First-principles data

| Crystal | Symmetry | Method | Result |
|---|---|---|---|
| KICl$_{2}$ | No. 194 | DFT (PBE) | cell volume (8 atoms) 343.8 Å³ |
| Fe2CoBe | F-43m | r2SCAN meta-GGA | unit cell volume 166.6 Å³; number of formula units Z 4 |